PtCdIn2 (Cmcm, No. 63) was studied in r²SCAN, where its volume of the unit cell equals 377.3 Å³ and its number of formula units Z equals 4.
Within r²SCAN, Y6CS5 (C2/m) is found to have a volume of the unit cell of 492.2 Å³ and a number of atoms in the cell of 24.
ScMoN3 (Pmc21, No. 26) was studied in r²SCAN, where its volume of the unit cell equals 119.0 Å³, its number of atoms in the cell equals 10 and its volume per atom equals 11.90 Å³.
Sr3V5O12 (Ia-3d, No. 230) was studied in r²SCAN+U, where its volume of the unit cell (160 atoms) equals 2061 Å³ and its volume per atom equals 12.88 Å³.
Within GGA-PBEsol, NbWGe2Si2 (C2/m, No. 12) is found to have a volume of the unit cell (12 atoms) of 175.8 Å³.
MgK2ZnH5F (I4mm, No. 107) was studied in r²SCAN+D4, where its volume of the unit cell (Z = 2) equals 242.2 Å³.
Within PET-MAD-S 1.6 (machine-learned potential), InGa3N2Sb2 (R3m) is found to have a volume of the unit cell (hexagonal axes) of 491.5 Å³ and a number of formula units Z of 3.
Ag2Cd (I4/mmm, No. 139) was studied in PBE+D4, where its volume of the unit cell (6 atoms) equals 108.1 Å³ and its volume per atom equals 18.02 Å³.
Ca4AgPd3Zn2 (C2, No. 5) was studied in HSE, where its volume of the unit cell equals 448.9 Å³ and its number of formula units Z equals 2.
Within GGA-PBEsol, ZnIn2PbAs4 (I-42m, No. 121) is found to have a volume of the unit cell (16 atoms) of 437.2 Å³ and a volume per atom of 27.32 Å³.
Within r²SCAN, Sc2WO5 (Pnnm, No. 58) is found to have a volume of the unit cell of 406.4 Å³ and a number of formula units Z of 4.
Within r²SCAN, In2GeO (I-42d, No. 122) is found to have a volume of the unit cell of 348.5 Å³ and a number of atoms in the cell of 16.
Within PET-OMat (a learned potential that was trained on PBE), at its own relaxed structure and not DFT's, wurtzite MgTe (P63mc, No. 186) is found to have a volume of the unit cell of 138.0 Å³, a number of formula units Z of 2 and a volume per atom of 34.51 Å³.
Within MACE-MPA-0 (machine-learned potential), Ga3Al3N5P (Cm, No. 8) is found to have a volume of the unit cell (Z = 2) of 303.6 Å³ and a volume per atom of 12.65 Å³.
Within HSEsol, In3AlP4 (P-43m, No. 215) is found to have a volume of the unit cell of 189.5 Å³ and a number of formula units Z of 1.
Within r²SCAN, CaIr2P2 (P3221, No. 154) is found to have a volume of the unit cell (15 atoms) of 267.4 Å³.